HgPb3S2Se2 in R3m, rhombohedral
functional: DFT (PBEsol)
conventional cell volume (hexagonal axes, 24 atoms): 790.5 Å³